First-principles data

According to r2SCAN, AgBaCaIrN (space group Imma) has a unit-cell volume of 447.9 Å³ and a number of atoms in the cell of 20.